Within r²SCAN+rVV10, MgMnSe2 [#33] is found to have a distance to the next valence band of its spin of 0.00 eV.

Cl on O's site in Bi4Ti3O12 [Pc] (site 2a at 0.22 0.3 0.19) was studied in r²SCAN with HSE06 band edges (remark: further charges may be stable), where its zero phonon line (hole capture at charge 0) equals 3.27 eV.

AgGaS2 (silver gallium disulfide) [#166] was studied in r2SCAN meta-GGA, where its shear modulus (Hill average) equals 17.17 GPa, its Young's modulus (Hill average) equals 47.78 GPa, its elastic constant C11 equals 107.4 GPa, its elastic constant C12 equals 38.36 GPa and its elastic constant C13 equals 38.01 GPa. As measured, AgGaS2 (I-42d) has a shear modulus of 19 GPa and a Young's modulus of 52 GPa.

a cubic BAs (111)B/hexagonal InGaO3 (0001) junction was studied in r²SCAN+rVV10, where its work of separation equals 2.30 J/m², its shortest distance across equals 1.34 Å and its interface dipole equals 1.00 eV.

Within r2SCAN meta-GGA, TmTl [Pm-3m] is found to have a plasma frequency of 5.11 eV, a rms Fermi velocity of 5.90 ×10⁵ m/s and a resistivity times mean free path of 14.3 ×10⁻¹⁶ Ω m².

Within r²SCAN with HSE06's shift, melt-quenched amorphous 51.5Al2O3-48.5BaO (mol%) (remark: a learned potential made the glass) is found to have a calculated Tauc gap of 5.410 eV and a refractive index at 633 nm of 1.704.

an orthorhombic BaBr2 (100)/rhombohedral Ba3W2O9 (01-12) junction was studied in r²SCAN+rVV10, where its work of separation equals 0.39 J/m², its shortest distance across equals 2.62 Å and its interface dipole equals 0.76 eV.

The hydrogen interstitial (H_i) in alpha-zirconium(II) iodide [#11] (defect formation energy minimized over growth conditions) was studied in r²SCAN+rVV10 with HSE06 band edges, where its formation energy with Fermi level at valence band top (charge 0) equals 0.56 eV.

Within r2SCAN meta-GGA, Fe2IrBe [P42/mmc] is found to have a shear modulus of 85 GPa and a Young's modulus of 225 GPa.

Within r²SCAN+U+rVV10, MgFe2Cl8 [C2/m] is found to have an electrons per atom (filled shells, Fe 3d) of 5.8, a band centre from the valence band top (filled shells, Fe 3d) of -5.16 eV, an electrons per atom (filled shells, Cl 3p) of 5.5 and a band centre from the valence band top (filled shells, Cl 3p) of -1.47 eV.

Within r2SCAN meta-GGA, K2Ag [#191] is found to have an absorption of a small sphere in water (400 to 700 nm) of 62 μm²/μm³ and an absorption of a small sphere in water (700 to 1350 nm) of 15 μm²/μm³.

Ba2LuUO6 [Fm-3m] was studied in r²SCAN+U, where its field gradient Vzz (Ba) equals 0.00 ×10²¹ V/m², its field gradient Vzz (Lu) equals 0.00 ×10²¹ V/m², its field gradient Vzz (U) equals 0.00 ×10²¹ V/m², its field gradient Vzz (O) equals -1.33 ×10²¹ V/m², its field gradient's asymmetry (O) equals 0.00 and its quadrupole coupling size (O) equals 0.824 MHz.